Calculated properties

| Crystal | Symmetry | Case | Method | Remark | Result |
|---|---|---|---|---|---|
| Ge/AlAs0.75P0.25 on GaAs(110) | - | - | HSE06+SOC | this method failed a lab check: barrier for electrons | conduction band offset Ec(AlAs0.75P0.25) − Ec(Ge) -0.071 eV |
| trigonal CaZn7O8 | P3m1 | p-type transport | r²SCAN+SOC | - | peak thermoelectric power factor per relaxation time at room temperature 16 ×10¹⁰ W/(m K² s); peak thermoelectric power factor per relaxation time at 600 K 34 ×10¹⁰ W/(m K² s); peak thermoelectric power factor per relaxation time at 900 K 41 ×10¹⁰ W/(m K² s) |
| hexagonal Ti4AuGaN2 | P-6m2 | - | DFT (r2SCAN) | - | reflectance at 450 nm 53 %; reflectance at 550 nm 53 %; reflectance at 633 nm 53 %; reflectance at 650 nm 55 % |
| monoclinic MnSb2N4H8S4 | C2/c | - | r²SCAN+rVV10 | - | principal component of the electric field gradient at the manganese site 3.61 ×10²¹ V/m²; η of the EFG at Mn 0.58; size of the Mn NMR quadrupolar coupling CQ 28.8 MHz; highest-frequency Mn NQR line 8.17 MHz; principal component of the electric field gradient at the antimony site -25.8 ×10²¹ V/m²; η of the EFG at Sb 0.47 |
| tetragonal La5AsS4 (110) | I4/mmm | - | DFT (r2SCAN) | - | surface energy σ 0.6 J/m2 |
| cubic VFe4Pd | F-43m | - | DFT (r2SCAN) | - | site-projected magnetic moment of V -2.34 Bohr magnetons; site-projected magnetic moment of Fe 2.73 Bohr magnetons; site-projected magnetic moment of Pd 0.26 Bohr magnetons |
| Tl3Sc3PaS8 | R-3m | - | r²SCAN+rVV10 | - | density of states effective mass for electrons 2.0 m_0; electron effective density of states (Nc) at room temperature 7e+19 per cm³; separation between the lowest conduction band and the next one of the same spin 0.04 eV; effective hole mass 17 m_0; hole DOS effective mass 11 m_0; effective valence band density of states (300 K) 8.7e+20 per cm³ |
| rhombohedral ordered In0.5Ga0.5O | R-3m | - | HSE06+SOC | - | intrinsic conductivity normalised by the relaxation time τ at room temperature 3.2 ×10¹⁸ per Ω m s; intrinsic conductivity normalised by the relaxation time τ at 600 K 9.9 ×10¹⁸ per Ω m s; intrinsic conductivity normalised by the relaxation time τ at 900 K 17 ×10¹⁸ per Ω m s |